DFT results

| crystal | symmetry | theory | result |
|---|---|---|---|
| zinc blende CdTe | - | r2SCAN | volume of the unit cell (8 atoms) 280.1 Å³ |
| orthorhombic Lu₂TiO₅ | Cmcm, orthorhombic | HSE06 | unit cell volume 444.8 Å³; number of atoms in the cell 32 |
| Rb2Sn2AsBi | P3m1 | r2SCAN | unit cell volume 224.8 Å³; number of atoms in the cell 6; volume per atom 37.47 Å³ |
| orthorhombic Y₃PtC | Cmcm, orthorhombic | PBEsol | volume of the unit cell 417.8 Å³; number of atoms in the cell 20 |
| orthorhombic BaZn₂ | Imma, orthorhombic | PBE | cell volume (Z = 4) 319.3 Å³ |
| tetragonal Zr₂CuH₂ | I4/mmm, tetragonal | vdW-DF2 | cell volume V 134.0 Å³; number of formula units Z 2; volume per atom 13.40 Å³ |
| tetragonal CoAuSn₄ | P4/mmm, tetragonal | r2SCAN | volume of the unit cell 133.5 Å³; number of formula units Z 1 |
| hexagonal Mg₃ReH₇ | P6₃/mmc, hexagonal | r2SCAN | conventional cell volume 212.5 Å³; number of formula units Z 2 |
| rhombohedral Cs₄MnCl₆ | R-3c, rhombohedral | r²SCAN+U+rVV10 | unit-cell volume (hexagonal axes) 2278 Å³; number of formula units Z 6 |
| CsBrF2 | C2/m | PBEsol+D3 | unit cell volume (Z = 2) 236.4 Å³ |
| tetragonal MgIr₈ | I4/mmm, tetragonal | PBEsol | cell volume V 255.9 Å³; number of atoms in the cell 18; volume per atom 14.21 Å³ |
| zinc-blende ZnSe | F-43m | CHGNet 0.3.0 (machine-learned potential) | cell volume (Z = 4) 189.4 Å³ |
| hexagonal Hf₃Pd₂ZnAl₃ | P-62m, hexagonal | r2SCAN | unit cell volume (9 atoms) 155.5 Å³ |
| rhombohedral SnGeSi₆ | R3, rhombohedral | GFN1-xTB (tight binding) | unit cell volume (hexagonal axes) 502.7 Å³; number of formula units Z 3; volume per atom 20.95 Å³ |
| tetragonal Cs₂GeBr₄ | I4/mmm, tetragonal | r2SCAN | conventional cell volume 552.9 Å³; number of atoms in the cell 14 |
| tetragonal PbPd₆Bi | P4/mmm, tetragonal | HSE06 | unit cell volume 135.6 Å³; number of formula units Z 1 |
| ScMgAuZn | F-43m | r2SCAN | volume of the conventional unit cell 285.9 Å³; number of formula units Z 4; volume per atom 17.87 Å³ |
| rock-salt BaO | Fm-3m | PET-OMATPES (a learned potential that was trained on r²SCAN), at its own relaxed structure and not DFT's | unit cell volume (8 atoms) 169.8 Å³ |
| hexagonal Au₃In | P6₃/mmc, hexagonal | PET-MAD-S 1.6 (machine-learned potential) | volume of the unit cell 149.0 Å³; number of formula units Z 2; volume per atom 18.62 Å³ |
| orthorhombic Cd₃PbS₄ | Cmmm, orthorhombic | PET-OMat-S (machine-learned potential) | conventional cell volume 357.9 Å³; number of atoms in the cell 16; volume per atom 22.37 Å³ |
| Ga2B3N3P2 | I-4m2 | SevenNet-l3i5 (machine-learned potential) | volume of the unit cell 197.7 Å³; number of atoms in the cell 20; volume per atom 9.884 Å³ |
| SnZnS2 | R-3m | rev-vdW-DF2 | unit cell volume (hexagonal axes) 598.1 Å³; number of atoms in the cell 24; volume per atom 24.92 Å³ |
| SrCuO2 | Cmcm | r²SCAN+U+rVV10 | unit cell volume (Z = 4) 225.1 Å³ |
| tetragonal Fe₂Al₃ | I4/mmm, tetragonal | MACE-MPA-0 (machine-learned potential) | unit cell volume 121.9 Å³; number of atoms in the cell 10 |
| tetragonal ordered Cs₀.₈K₀.₂At | I4/mmm, tetragonal | r²SCAN+rVV10 | unit cell volume (20 atoms) 1153 Å³ |
| InGaAs2 | P3m1 | SCAN | unit-cell volume 101.9 Å³; number of formula units Z 1; volume per atom 25.49 Å³ |
| AlCu | R-3m | CHGNet 0.3.0 (machine-learned potential) | conventional cell volume (hexagonal axes, 6 atoms) 83.23 Å³; volume per atom 13.87 Å³ |
| rock salt PbSe | - | PET-OMat-S (machine-learned potential) | unit cell volume 240.3 Å³; number of formula units Z 4 |
| trigonal La₃N₂S | P-3m1, trigonal | vdW-DF3-opt1 | unit-cell volume (Z = 1) 121.7 Å³; volume per atom 20.29 Å³ |
| tetragonal In₂GaP₃ | I-4m2, tetragonal | PET-OMat-S (machine-learned potential) | volume of the conventional unit cell 293.9 Å³; number of atoms in the cell 12; volume per atom 24.49 Å³ |
| AlBAs2 | P-3m1 | PBE+D3(BJ) | conventional cell volume (Z = 2) 139.6 Å³ |
| WZ InP | - | Vashishta (force field) | cell volume V (Z = 2) 103.4 Å³ |